bismuth cadmium neptunium oxide (BiCdNpO6) in P-31c, trigonal / DFT (r2SCAN) / cell volume V (18 atoms): 267.7 Å³
NaAgCd2In2S6 in Pm, monoclinic / vdW-DF-C09 / cell volume V (12 atoms): 305.6 Å³
SnH7N3O3 in P21/c, monoclinic / rVV10 / cell volume V (Z = 4): 605.4 Å³
intermetallic Ba4Ca2Al9 in R-3m, rhombohedral / DFT (r2SCAN) / cell volume V (hexagonal axes, 45 atoms): 1228 Å³
intermetallic Sc2CrPd9 in P4/mmm, tetragonal / DFT (r2SCAN) / cell volume V: 184.9 Å³ / number of formula units Z: 1
scandium iridium boride (ScIr2B2) in Fddd, orthorhombic / DFT (r2SCAN) / cell volume V: 551.6 Å³ / number of atoms in the cell: 40
Fe5Pd7 in C2/m / DFT (r2SCAN) / cell volume V (Z = 2): 336.0 Å³
zinc-blende SiGe in F-43m / DFT (PBE) / cell volume V (8 atoms): 175.3 Å³ / volume per atom: 21.91 Å³
magnesium mercury telluride (MgHg2Te3) in Imm2, orthorhombic / DFT (r2SCAN) / cell volume V: 419.0 Å³ / number of atoms in the cell: 12 / volume per atom: 34.92 Å³
cesium sodium sulfide (CsNaS) in P42/mmc, tetragonal / DFT (r2SCAN) / cell volume V (6 atoms): 222.1 Å³
scandium niobium silicide (ScNb2Si) in P4/mmm, tetragonal / BEEF-vdW / cell volume V (Z = 1): 69.98 Å³
lithium magnesium hafnium nitride (LiMgHf3N4) in R3m, rhombohedral / DFT (r2SCAN) / cell volume V (hexagonal axes, Z = 3): 298.4 Å³
barium strontium cadmium antimonide (BaSrCd4Sb4) in P2/m, monoclinic / PET-OMat-S (machine-learned potential) / cell volume V (10 atoms): 326.0 Å³
potassium manganese palladium fluoride (K4MnPd3F12) in P-1, triclinic / hybrid DFT (HSE06) / cell volume V (20 atoms): 308.4 Å³ / volume per atom: 15.42 Å³
CaAl2CGe in P3m1, trigonal / DFT (PBE) (remark: doubtful) / cell volume V: 87.23 Å³ / number of formula units Z: 1
intermetallic BaCa2Zn in P4mm, tetragonal / DFT (r2SCAN) / cell volume V: 152.2 Å³ / number of atoms in the cell: 4 / volume per atom: 38.06 Å³
scandium zirconium oxide (ScZrO3) in R32, rhombohedral / DFT (r2SCAN) / cell volume V (hexagonal axes): 368.7 Å³ / number of formula units Z: 6
Rb2HgBr3Cl in Cm / DFT (r2SCAN) / cell volume V: 497.8 Å³ / number of atoms in the cell: 14 / volume per atom: 35.56 Å³
AgInC4P2N2 in Cmm2, orthorhombic / DFT (r2SCAN) / cell volume V (20 atoms): 607.8 Å³
PdIn2F6 in Fm-3m / DFT (r2SCAN) / cell volume V: 622.1 Å³ / number of formula units Z: 4
TaPd in P4/nmm / EAM (force field) (remark: doubtful: it relaxed to a cell whose proportions differ from the given one's by over 8%) / cell volume V: 68.57 Å³ / number of atoms in the cell: 4
intermetallic RhInCu2 in Pmm2, orthorhombic / DFT (r2SCAN) / cell volume V: 115.6 Å³ / number of formula units Z: 2 / volume per atom: 14.45 Å³
HfSiS4 in I41/amd, tetragonal / PET-OMat-S (machine-learned potential) / cell volume V (Z = 4): 508.6 Å³
tantalum germanide (Ta5Ge) in Cmmm, orthorhombic / hybrid DFT (HSE06) / cell volume V: 209.9 Å³ / number of formula units Z: 2 / volume per atom: 17.49 Å³
cesium manganese fluoride (CsMnF6) in R-3m, rhombohedral / MACE-MPA-0 (machine-learned potential) / cell volume V (hexagonal axes): 476.0 Å³ / number of atoms in the cell: 24 / volume per atom: 19.83 Å³
body-centered cubic Sn / GFN1-xTB (tight binding) / cell volume V (2 atoms): 39.35 Å³ / volume per atom: 19.68 Å³
Ta4IrRhAl6 in P-3m1 / DFT (r2SCAN) / cell volume V (12 atoms): 182.8 Å³ / volume per atom: 15.23 Å³
calcium iridium silicide (CaIr4Si2) in P42/mnm, tetragonal / DFT (r2SCAN) / cell volume V (14 atoms): 219.7 Å³
IrSb in F-43m / DFT (PBEsol) / cell volume V (Z = 4): 200.1 Å³
2H delafossite CuGaO2 / DFT (PBE) / cell volume V: 91.47 Å³ / number of atoms in the cell: 8
RbKIn2PbSn in Imm2 / MACE-MPA-0 (machine-learned potential) / cell volume V (24 atoms): 888.6 Å³
Sc6Sb2AsSe3 in C2/m, monoclinic / DFT (r2SCAN) / cell volume V: 531.1 Å³ / number of atoms in the cell: 24